Q: What does PBEsol with the coupling to phonons give for SrSn2 (R-3m)?
A: The Sommerfeld coefficient is 1.45 mJ/(mol K²).